Calculated properties

Calculations on a neutral S vacancy (site 1 of 3) in Sn₂Pb₄S₃Se₃ (Pmm2, #25) (pure-element reservoirs, 24-atom supercell) with PBEsol yield an E_form of 2.12 eV. Calculations on a neutral native O interstitial in ferrous pseudobrookite (Ti₂FeO₅) (cell size N_atoms = 48) with PBEsol0 yield a calculated electronic gap between occupied and empty levels of 1.367 eV, a net spin magnetic moment per cell of 26 μ_B and a maximum local spin moment of 4.090 μ_B. Calculations on CuSnAs (copper tin arsenide) (P3m1, #156) with r2SCAN yield a real part ε1 of the complex permittivity for 633 nm light of -4.4 and an imaginary permittivity ε″ at 633 nm of 39. Calculations on K₂PbBr₄ (potassium lead bromide) (C2/m, #12) with rev-vdW-DF2 (remark: doubtful: it relaxed to a cell whose proportions differ from the given one's by over 8%) yield an average electron effective mass of 0.57 m_0. Calculations on GaCaSrSbO₆ (I4̄, #82) with r2SCAN (remark: doubtful) yield a hole effective mass (harmonic mean over directions) of 1.448 m_0. With HSEsol, we obtain for Mg₂IrH₅ (magnesium iridium hydride) (P4/nmm, #129) a calculated Eg^dir of 2.64 eV and a crystallographic density Dx of 5.76 g/cm³. Calculations on Ti₂Fe intermetallic (Cmcm, #63) with optB88-vdW yield a calculated band gap of 0.00 eV. Calculations on Y₂Co₃CuGe₄ (yttrium cobalt copper germanide) (P4̄m2, #115) with r2SCAN yield a max. atomic-sphere spin moment ms of 1.57 μ_B.